Calculated properties

DFT-r2SCAN run on CaMgIr4 in F-43m finished: bulk modulus B0 = 194 GPa
rVV10 run on C6H18Si2Po in C2/c finished: average volume per atom = 10.9 Å^3/atom
DFT-r2SCAN run on delafossite CoPdO2 finished: atomization energy per atom = 4.67 eV per atom
MACE-MPA-0 (machine-learned potential) run on ordered Ga0.75Al0.25P0.25As0.75 in Pc, point defect V_{As}^{×} (next to 2 Al and 2 Ga), 32-atom cell, from the pure elements finished: E_form = 2.13 eV
optB88-vdW run on Sc3C2 in P-3m1 finished: calculated bandgap energy = 0.00 eV
r2SCAN+SOC run on VRuIrGa in F-43m, at 4.5 GPa finished: DOS within ~0.2 eV of EF = 0.671 states/eV per atom, highest spin moment of any atom = 1.059 μ_B, maximum absolute m_orb over all atomic sites = 0.025 μ_B
DFT-PBEsol run on Bi2O2Se in I4/mmm, +1% biaxial strain in the (100) plane finished: lowest optical phonon frequency at Γ (imaginary shown as negative) = 40.12 cm^-1
DFT-r2SCAN run on Pr2Mn3CoSi4 in P-4m2 finished: D_calc = 5.89 g/cc, decomposition energy (negative if stable) = 8 meV/atom, density of states at the Fermi energy = 0.33 per eV per atom
r2SCAN+rVV10 run on BaSr2Pd in Cmcm finished: Ba-5d N(EF) per eV per Ba atom = 0.66, Sr-4d N(EF) per eV per Sr atom = 0.43, Pd-4d N(EF) per eV per Pd atom = 0.053
DFT-r2SCAN run on BaY2ZnO5 in Pnma, at 600 K finished: lattice thermal conductivity (κl) along [100] = 1.8 W/m·K, lattice thermal conductivity κl in the b direction = 2.3 W/m·K, phonon thermal conductivity parallel to c = 1.9 W/m·K
DFT-r2SCAN run on CrPd5Pt2 in Pbam finished: total magnetic moment per atom = 0.00 μ_B/atom
HSE06 + spin-orbit coupling run on Ca4Ta2O9 in P-3c1, holes (remark: The holes are so heavy that they may hop rather than move in bands, which the calculation assumes) finished: peak relaxation-time-normalized power factor at 300 K = 5.5 ×10¹⁰ W/(m K² s)
DFT-r2SCAN run on SrOs3RhB4 in I-4, (112) face finished: surface energy per unit area = 1.93 J/m2
DFT-r2SCAN run on Sr2PtAu3Al4 in P-4m2 finished: hyperbolic bandwidth = 0.00 eV, average interband contribution to Im(ε) in the 800–2500 nm range = 44
r2SCAN+rVV10 run on C2H4ClF6OSb in P21/c finished: Vzz at the Sb nucleus = -2.35 ×10²¹ V/m², asymmetry parameter of the electric field gradient at Sb = 0.93, unsigned quadrupole coupling constant (QCC) of Sb = 30.9 MHz, frequency of the uppermost Sb NQR line = 8.25 MHz, Vzz at the O nucleus = 12.4 ×10²¹ V/m², asymmetry parameter of the electric field gradient at O = 0.48
r2SCAN+rVV10 run on a-Hf0.9Lu0.1OxNy (N/(N+O) = 0.5) (remark: a learned potential made the glass; this method failed its lab check; its conductivities tend to be low) finished: AF thermal conductivity at 300 K = 0.828 W/m·K, Dth at 300 K = 0.337 mm²/s
r2SCAN+D3 run on Ce15B8N25 in R-3c finished: ΔEf = -1.65 eV per atom
r2SCAN shifted to the HSE06 gap run on BaAu2O2 in I41/amd finished: calculated onset–gap separation (E_onset − E_gap) = 0.07 eV, direct-transition absorption onset at α = 10 × 10⁴ cm⁻¹ = 3.27 eV, optical absorption coefficient for vertical transitions at a wavelength of 589 nm = 0.00 per μm, limiting efficiency of a 0.5-micrometre-thick solar cell based on the direct absorption spectrum = 8.5 %
DFT-r2SCAN run on Sc3Cu4Si4 in Immm finished: intraband plasma frequency = 3.51 eV, vF,rms = 4.35 ×10⁵ m/s, ρ0λ product = 18.7 ×10⁻¹⁶ Ω m², minimum plasma frequency = 2.01 eV, maximum plasma frequency = 4.38 eV, product of resistivity and electron mean free path along the most favourable axis = 11.7 ×10⁻¹⁶ Ω m²
DFT-r2SCAN run on Nb14PtGa in Cmmm finished: elastic stiffness constant C44 = 61.1 GPa, elastic stiffness constant C55 = 35.4 GPa, elastic stiffness constant C66 = 41.6 GPa
r2SCAN+rVV10 run on Cu2MgGeTe4 in I-42m finished: max. AOFM for longitudinal acoustic waves = 249.29 10⁻¹⁵ s³/kg, largest Brillouin scattering figure of merit n⁷p²/ρv = 3404.9 10⁻⁹ m² s/kg, pressure derivative of the average refractive index (dn/dP) = -42.91 10⁻³ per GPa, maximum stress-optic constant C = 41.6 per TPa
r2SCAN and r2SCAN+rVV10 run on CaYBiSe4 in P2/m finished: static dielectric constant κ = 20.0
DFT-r2SCAN run on YRhBi in Pnma finished: electron occupation of the 4d subshell per yttrium atom = 2.0, occupied Y 4d band centre relative to EF = -2.34 eV, electron occupation of the 4d subshell per rhodium atom = 8.5, occupied Rh 4d band centre relative to EF = -2.23 eV, electron occupation of the 6s subshell per bismuth atom = 1.6, occupied Bi 6s band centre relative to EF = -11.63 eV
DFT-r2SCAN run on SrCrPa2O8 in Cmmm finished: convex hull distance ΔE_hull = 240 meV/atom, cohesive energy = 6.60 eV per atom, D_calc = 7.10 g/cc, formation energy E_f calculated with spin–orbit coupling (SOC) = -3.225 eV per atom
DFT-r2SCAN run on Zr6Bi2Sb in P-62m finished: intraband plasma frequency = 2.08 eV, vF,rms = 2.17 ×10⁵ m/s, ρ0λ product = 27.7 ×10⁻¹⁶ Ω m², minimum plasma frequency = 1.95 eV, maximum plasma frequency = 2.32 eV, product of resistivity and electron mean free path along the most favourable axis = 19.8 ×10⁻¹⁶ Ω m²
DFT-r2SCAN run on CuGa2RhS5 in P21/m finished: ΔEf = -0.71 eV per atom
DFT-PBEsol run on CeAuGe in P63mc, -2.4% biaxial strain in the (11-20) plane (remark: doubtful: the average over energy may be far from the value at the Fermi level itself, and can even change the other way) finished: DOS within ~0.2 eV of EF = 2.618 states/eV per atom
DFT-r2SCAN run on Mn3CP in Cmcm finished: intraband plasma frequency = 1.86 eV, vF,rms = 1.89 ×10⁵ m/s, ρ0λ product = 30.2 ×10⁻¹⁶ Ω m², minimum plasma frequency = 1.67 eV, maximum plasma frequency = 1.99 eV, product of resistivity and electron mean free path along the most favourable axis = 26.4 ×10⁻¹⁶ Ω m²
strained cells' stresses (r2SCAN+rVV10) run on Cd2ZnSe3 in Cmc21, temperature: 900, bands: hse06, carriers: electrons, doping: 19 finished: longitudinal modulus used as AMSET input = 82 GPa
DFT-r2SCAN run on ordered Cs0.5K0.5ReO4 in R-3m finished: minimum Re–O interatomic distance = 1.73 Å, minimum K–O interatomic distance = 2.74 Å, minimum Cs–O interatomic distance = 3.19 Å
DFT-r2SCAN run on Hf4RhIn in P4/mmm finished: unscreened Drude plasma frequency ħω_p = 3.82 eV, lowest of the three principal unscreened plasma energies = 2.23 eV, αs (opaque sample) = 45 %, luminous transmittance T_lum for a 10 nm thin film = 19 %, average interband contribution to Im(ε) in the 800–2500 nm range = 26
DFT-r2SCAN run on NaScTiPbO6 in R3 finished: maximum zone-centre vibrational frequency of the computational cell = 709.2 cm^-1, NaScPb2O6–NaScTi2O6 mixing energy (R3 endmembers as reference) = 5.379 meV/atom